Computed values

formula & symmetry & functional & result \\
\hline
La3Rh2In4 & P-6, no. 174 & r2SCAN & ⟨V_Bader⟩(La) 23.2 Å³; ⟨V_Bader⟩(Rh) 24.6 Å³; ⟨V_Bader⟩(In) 26.4 Å³ \\
Ni2PdNpO8 & Cmmm, no. 65 & r²SCAN+U & neptunium 5f occupation number per atom 3.6; occupied Np 5f band centre relative to EF -1.78 eV; oxygen 2p occupation number per atom 4.7; occupied O 2p band centre relative to EF -3.14 eV \\